DFT results

According to r2SCAN, LiInSiO4 olivine has a formation energy of -2.50 eV/atom. At the r2SCAN level, tetragonal ScZr3Sb2 (space group I4mm, no. 107) shows an electrons per atom (filled shells, Sc 3d) of 1.9, a band centre from the Fermi level (filled shells, Sc 3d) of -1.66 eV, an electrons per atom (filled shells, Zr 4d) of 3.2, a band centre from the Fermi level (filled shells, Zr 4d) of -1.66 eV, an electrons per atom (filled shells, Sb 5s) of 1.5 and a band centre from the Fermi level (filled shells, Sb 5s) of -10.18 eV. According to r2SCAN, monoclinic Sc8SbTe3 (space group Pm, no. 6) has a magnetisation of 0.039 T and a spin polarisation at Fermi level of 11 %. At the PBEsol level, orthorhombic K2NaLiSSe (space group Pmm2, no. 25) (biaxially strained by +1% in the (100) plane, cell otherwise fixed) shows a static dielectric constant of 11.4.